Computed values

Formula & Symmetry & Theory & Result \\
\hline
K$_2$CdZnAs$_2$ & No. 187 & PET-OMat-S (machine-learned potential) & cell volume 177.9 Å³; number of atoms in the cell 6; volume per atom 29.64 Å³ \\
K$_2$BrI & No. 123 & PBEsol+D3 & cell volume 151.8 Å³; number of atoms in the cell 4 \\